Computed values

Crystal; Space group; Case; Theory; Result
AlAuHf; F-43m; -0.5% biaxial strain in the (001) plane; PET-OMAD-S (machine-learned potential); "energy relative to the unstrained cell 0.684 meV/atom; mean in-plane stress, positive in tension -1.066 GPa"
HgMgSe2; Pmc21; +3.6% biaxial strain in the (001) plane; DFT (LDA); "energy relative to the unstrained cell 15.94 meV/atom; mean in-plane stress, positive in tension 2.537 GPa"
chalcopyrite SnZnN2; I-42d; +1% biaxial strain in the (001) plane; PET-MAD-S 1.6 (machine-learned potential); "energy relative to the unstrained cell 1.331 meV/atom; mean in-plane stress, positive in tension 1.566 GPa"
Co3Ru6Mo; P3m1; +3% biaxial strain in the (10-10) plane; DFT-r2SCAN; "energy relative to the unstrained cell 24.36 meV/atom; mean in-plane stress, positive in tension 10.48 GPa"
hexagonal La2O3; -; +1.5% uniaxial strain along [11-20]; MS1; "energy relative to the unstrained cell 0.685 meV/atom; uniaxial stress, positive in tension 0.944 GPa"
BaAg2SnSe3Te; P1; -3% biaxial strain in the (001) plane, other dimensions held; DFT-PBEsol; "energy relative to the unstrained cell 11.23 meV/atom; mean in-plane stress, positive in tension -2.157 GPa"
Ga4PAsSb2; Cm; +4.5% shear strain between [001] and [010]; PET-OMat-S (machine-learned potential); "energy relative to the unstrained cell 5.529 meV/atom; shear stress 1.532 GPa"
ordered AlP0.5As0.5; Pmn21; +1.2% uniaxial strain along [010]; MACE-MPA-0 (machine-learned potential); "energy relative to the unstrained cell 1.035 meV/atom; uniaxial stress, positive in tension 1.270 GPa"
tetragonal InAgSe2; -; +0.5% biaxial strain in the (110) plane; DFT-r2SCAN; "energy relative to the unstrained cell 0.299 meV/atom; mean in-plane stress, positive in tension 0.358 GPa"
CdZnS2; P-4m2; -0.8% uniaxial strain along [001]; Stillinger-Weber (force field); "energy relative to the unstrained cell 0.344 meV/atom; uniaxial stress, positive in tension -0.620 GPa"
Mo2SSeTe2; R3m; +2.4% biaxial strain in the (0001) plane; DFT (LDA); "energy relative to the unstrained cell 14.95 meV/atom; mean in-plane stress, positive in tension 4.585 GPa"
Zr2HfBa3O9; P-3m1; +3.38% shear strain between [0001] and [11-20]; DFT-r2SCAN; "energy relative to the unstrained cell 5.854 meV/atom; shear stress 3.759 GPa"